## film of triclinic HfZrO₄(110) [baddeleyite (110)] on HgI₂(001)
r²SCAN+rVV10 results
interfacial work of separation: 0.383 J/m²
shortest nearest-neighbor distance across the interface: 2.84 Å
interface dipole: 0.172 eV

## film of CaMg₂Bi₂(0001) on rhombohedral InSe(0001)
r²SCAN+rVV10 results
interfacial work of separation: 0.344 J/m²
shortest nearest-neighbor distance across the interface: 2.98 Å
interface dipole: -0.556 eV

## Fm-3m Cu(100) on Fd-3m Gd2Ti2O7(100)
r²SCAN+rVV10 results
remark: this method failed a lab check: work of separation
interfacial work of separation: 0.893 J/m²

## P42/mnm GeO2(100) on P4/nmm BaHfN2(001)
r²SCAN+rVV10 results
interfacial work of separation: 0.793 J/m²
shortest nearest-neighbor distance across the interface: 2.91 Å
interface dipole: 3.36 eV

## Pnma LaRhO3(001) on F-43m AlAs(110)
r²SCAN+rVV10 results
interfacial work of separation: 2.50 J/m²
shortest nearest-neighbor distance across the interface: 1.81 Å
interface dipole: -1.11 eV

## P-3m1 PtSe2(0001) on Fddd TiSi2(010)
r²SCAN+rVV10 results
interfacial work of separation: 0.742 J/m²
shortest nearest-neighbor distance across the interface: 2.48 Å
Φ(film) − Φ(substrate): 0.573 eV

## film of tetragonal YSi₂(001) on Ti₃AlC(100)
r²SCAN+rVV10 results
interfacial work of separation: 2.67 J/m²
shortest nearest-neighbor distance across the interface: 2.42 Å
Φ(film) − Φ(substrate): 0.716 eV

## Ag(001)/Ta₂C(01−12) interface
r²SCAN+rVV10 results
interfacial work of separation: 2.65 J/m²
work of adhesion (capped at twice the metal surface energy): 2.59 J/m²
contact angle: 0 °
interface distance d_int: 1.85 Å